Calculated properties

* Pt3Ge2 [Cmcm]: r2SCAN lowest Grüneisen coefficient of Brillouin-zone-centre vibrations with frequencies exceeding 50 cm⁻¹ 1.57, Gruneisen parameter of the highest-frequency Gamma-point phonon 1.71, dω/dP of the highest-frequency Γ-point mode 2.22 cm⁻¹ per GPa, maximum zone-center phonon frequency without the nonanalytic correction 235 cm^-1, dω/dP of the highest Raman-active mode 2.22 cm⁻¹ per GPa, bulk modulus from hydrostatic compression 181 GPa